DFT results

K3Ca2VF9 (potassium calcium vanadium fluoride) (P-3m1, no. 164); r2SCAN+U; unit-cell volume (15 atoms) 241.3 Å³; volume per atom 16.09 Å³
TmCs2Te3O12 (R-3m, no. 166); r2SCAN; unit cell volume (hexagonal axes) 864.5 Å³; number of atoms in the cell 54
Ca5Ti4O13 (calcium titanium oxide) (Cmc21, no. 36); r2SCAN; cell volume 1016 Å³; number of formula units Z 4
ThCr2Si2-type Co2SrSi2; PBEsol; cell volume 159.1 Å³; number of formula units Z 2
C6H13CdNO9 (P21, no. 4); r2SCAN+rVV10; volume of the conventional unit cell 520.2 Å³; number of formula units Z 2
Mo2W2S3Te5 (Pm, no. 6); r2SCAN+D3(BJ); volume of the conventional unit cell 276.2 Å³; number of formula units Z 1
intermetallic MgScBi (P4/nmm, no. 129); r2SCAN; unit-cell volume (Z = 2) 152.9 Å³
intermetallic CsAu2 (P6/mmm, no. 191); RPBE; unit-cell volume 112.2 Å³; number of formula units Z 1; volume per atom 37.41 Å³
InAlO3 (indium aluminum oxide) (C2/m, no. 12); MACE-MPA-0 (machine-learned potential); volume of the conventional unit cell (20 atoms) 224.9 Å³
Ca2RhNbO6 (P21/c); HSE06; volume of the unit cell 232.2 Å³; number of atoms in the cell 20
Sn2CGe (R3m, no. 160); LDA; unit cell volume (hexagonal axes, 12 atoms) 255.6 Å³
FePdSb4 (iron palladium antimonide) (P21/c, no. 14); r2SCAN+rVV10; volume of the unit cell (Z = 2) 268.9 Å³
Ti3S2SeTe3 (R3, no. 146); r2SCAN+D3(BJ); unit cell volume (hexagonal axes) 638.4 Å³; number of formula units Z 3
W2CoB2 (tungsten cobalt boride) (Immm, no. 71); r2SCAN; volume of the conventional unit cell (10 atoms) 101.6 Å³
Pd4Hg3Te2 (palladium mercury telluride) (P-4m2, no. 115); r2SCAN+rVV10; unit cell volume 202.8 Å³; number of atoms in the cell 9; volume per atom 22.53 Å³
YMnFeGe2 (I-4m2); r2SCAN (remark: doubtful); unit cell volume 172.9 Å³; number of atoms in the cell 10
intermetallic Ti2Ag3Al3 (Pmmm, no. 47); MACE-MPA-0 (machine-learned potential); unit cell volume 132.4 Å³; number of atoms in the cell 8
cubic elpasolite VKRb2F6; PBEsol; unit cell volume 691.9 Å³; number of atoms in the cell 40
Sr7Ga2Sn23O32 (strontium gallium tin oxide) (P1, no. 1); HSE06; unit-cell volume 1233 Å³; number of formula units Z 1; volume per atom 19.27 Å³
Ta2VC (tantalum vanadium carbide) (P63/mmc, no. 194); HSE06; unit cell volume (Z = 2) 112.2 Å³
CrCaKO4F (P21/c, no. 14); r2SCAN; cell volume (Z = 4) 509.8 Å³
CaAuP (calcium gold phosphide) (P63/mmc, no. 194); r2SCAN; unit cell volume 124.8 Å³; number of formula units Z 2
Ru (Fm-3m); CHGNet 0.3.0 (machine-learned potential); volume of the conventional unit cell (4 atoms) 55.88 Å³
Li3PaS4 (lithium protactinium sulfide) (P2/c, no. 13); r2SCAN; conventional cell volume 311.0 Å³; number of atoms in the cell 16
SrCaNb2O6 (strontium calcium niobium oxide) (P4/mmm, no. 123); LDA; unit cell volume 125.1 Å³; number of atoms in the cell 10
lanthanum manganite (P21/c, no. 14); r2SCAN+U; unit cell volume 243.6 Å³; number of formula units Z 4
Au4Si (I-42m); SG4; cell volume V (Z = 2) 174.1 Å³
Cd2SSe (P4/mmm, no. 123); LDA; unit-cell volume 82.05 Å³; number of formula units Z 1; volume per atom 20.51 Å³
ThCr2Si2-type LaCo2Si2 (I4/mmm); PBE; unit cell volume (Z = 2) 161.2 Å³
SiTe (Pnma); r2SCAN+rVV10; unit cell volume 214.1 Å³; number of atoms in the cell 8; volume per atom 26.76 Å³
half-Heusler SnPdHf; optB86b-vdW; unit cell volume (12 atoms) 251.5 Å³
Cs2LiInCl6 (cesium lithium indium chloride) (Fm-3m, no. 225); PET-OMAD-S+D3(BJ) (machine-learned potential); unit cell volume 1014 Å³; number of formula units Z 4; volume per atom 25.34 Å³